| Crystal | Space group | Functional | Result |
|---|---|---|---|
| Mg30MnFeO32 | P4/mmm | r2SCAN+U | electron mass m* in the basal (ab) plane 17 m₀; conduction-band effective mass along c 9.2 m₀ |
| AsTeS2 | P1 | r2SCAN+rVV10 | conduction-band effective mass at 5° to the b direction 0.15 m₀; effective electron mass at 6° to the a* axis 1.4 m₀; effective electron mass at 4° to the c direction 2.7 m₀ |
| monoclinic GeO2 | P21/c | r2SCAN | electron mass 8° off the a-axis 0.24 m₀; electron effective mass at 8° from the normal to the ab plane 0.26 m₀; effective mass of electrons along the crystallographic b axis 0.28 m₀ |
| BeCeRbSe3 | P21/m | r2SCAN+rVV10 | effective mass of electrons along the crystallographic b axis 13 m₀; electron effective mass perpendicular to the bc plane 43 m₀ |
| LaCaPTe | R3m | r2SCAN+rVV10 | electron mass m* in the basal (ab) plane 0.40 m₀; conduction-band effective mass along c 0.41 m₀ |
| AgTlTeCl6 | P312 | r2SCAN+rVV10 | electron mass m* in the basal (ab) plane 1.4 m₀; conduction-band effective mass along c 0.89 m₀ |
| CuLaBaS3 | Pnma | r2SCAN+rVV10 | effective mass of electrons along the crystallographic b axis 0.41 m₀; effective electron mass in the a direction 0.95 m₀; conduction-band effective mass along c 0.96 m₀ |
| NbSrCsS4 | P21/m | r2SCAN+rVV10 | effective mass of electrons along the crystallographic b axis 0.77 m₀; electron mass 8° off the [10−1] direction 2.3 m₀; electron mass 10° off the [101] direction 3.8 m₀ |
| HfCe2Sr3N6 | C2/m | r2SCAN | electron mass 12° off the [101] direction 0.66 m₀; effective mass of electrons along the crystallographic b axis 0.75 m₀; electron mass 14° off the [10−1] direction 0.83 m₀ |
| PtNa2O2 | Immm | r2SCAN | effective electron mass in the a direction 0.55 m₀; conduction-band effective mass along c 1.2 m₀; effective mass of electrons along the crystallographic b axis 2.6 m₀ |
| Zr2CrNaF11 | C2/m | r2SCAN+U | electron effective mass at 11° from the normal to the ab plane 23 m₀; electron mass 11° off the a-axis 27 m₀ |
| VNICl3 | P-1 | r2SCAN+U+rVV10 | electron mass 13° off the [01−1] direction 15 m₀; electron mass 27° off the [10−1] direction 32 m₀ |
| GaInAg2Te2Se2 | C2 | r2SCAN+rVV10 | effective mass of electrons along the crystallographic b axis 0.085 m₀; effective electron mass at 2° to the c direction 0.085 m₀; effective electron mass at 2° to the a* axis 0.10 m₀ |
| Bi2RbCl7 | Cmmm | r2SCAN+rVV10 | conduction-band effective mass along c 0.10 m₀; effective electron mass in the a direction 1.3 m₀; effective mass of electrons along the crystallographic b axis 1.8 m₀ |
| CuCs2Br4 | Pnma | r2SCAN+rVV10 | conduction-band effective mass along c 12 m₀; effective mass of electrons along the crystallographic b axis 40 m₀ |
| C2H4N4O | P21/c | r2SCAN+rVV10 | conduction-band effective mass along c 5.1 m₀; effective mass of electrons along the crystallographic b axis 7.4 m₀; electron effective mass perpendicular to the bc plane 12 m₀ |